Calculated properties

Mg4HgSSe4 (R3m, no. 160); r²SCAN; min. optical phonon freq. at Γ (imag. as negative): 22.25 cm^-1